1. orthorhombic ordered Sn0.25Si0.75O2 in Immm, No. 71: GGA-PBEsol volume of the unit cell 214.2 Å³, number of atoms in the cell 24
2. PbNi3O6 in P-31m: r²SCAN+U volume of the conventional unit cell 118.8 Å³, number of atoms in the cell 10
3. orthorhombic YSc2Ni2 in Cmc21, No. 36: r²SCAN unit cell volume 392.8 Å³, number of formula units Z 4
4. C15 RbBi2: LDA cell volume (Z = 8) 855.3 Å³